Calculated properties

Calculations on FeCoPd (space group P3m1) with PET-OMat-S (machine-learned potential) yield a conventional cell volume of 38.65 Å³ and a number of formula units Z of 1.
Calculations on SrCrF6 (space group R-3) with r2SCAN meta-GGA yield a conventional cell volume (hexagonal axes) of 359.1 Å³ and a number of formula units Z of 3.
Calculations on VReBe4 (space group F-43m) with r2SCAN meta-GGA yield a conventional cell volume of 229.4 Å³, a number of atoms in the cell of 24 and a volume per atom of 9.560 Å³.
With MACE-MPA-0 (machine-learned potential), we obtain for TiW7 (space group Cmmm) a conventional cell volume (16 atoms) of 256.7 Å³.
Calculations on Y3ScCu4 (space group Im-3m) with PET-OMAD-S (machine-learned potential) yield a conventional cell volume of 307.2 Å³ and a number of formula units Z of 2.
Calculations on InGaNAs (space group R3m) with r2SCAN meta-GGA yield a conventional cell volume (hexagonal axes) of 227.4 Å³ and a number of formula units Z of 3.
Calculations on Ta3SiN (space group Cmcm) with r2SCAN meta-GGA yield a conventional cell volume of 277.4 Å³ and a number of formula units Z of 4.
Calculations on layered perovskite Sr2MoO4 (space group I4/mmm) with PET-OMAD-S (machine-learned potential) yield a conventional cell volume (14 atoms) of 192.5 Å³.
Calculations on Li2CO3 (lithium carbonate) (space group P6_3/mcm) with r2SCAN meta-GGA yield a conventional cell volume (12 atoms) of 96.04 Å³.
With GGA-PBE, we obtain for MoNiSi (space group F-43m) a conventional cell volume (12 atoms) of 176.0 Å³.
Calculations on Ba2GdInTe5 (space group Cmc2_1) with r2SCAN+D4 yield a conventional cell volume (36 atoms) of 1325 Å³.
With r2SCAN meta-GGA, we obtain for LaLuAg2Cu2Zn6 (space group Imm2) a conventional cell volume (24 atoms) of 413.3 Å³.